First-principles data

With HSE06 with spin-orbit coupling, we obtain for Cd<sub>2</sub>GeSiAs<sub>4</sub> (space group I-4) (donors: 10, acceptors: 10, bias: 0.3) a calculated E<sub>g</sub>^dir − E<sub>g</sub> of 0.00 eV and an n-side electron DOS mass of 0.16 m_0.